Calculations on P4/nmm LaOF(001) on P4/mmm TiAl(110) with r2SCAN+rVV10 (remark: this method missed its lab check) yield an out-of-plane static dielectric constant of the film of 10.7.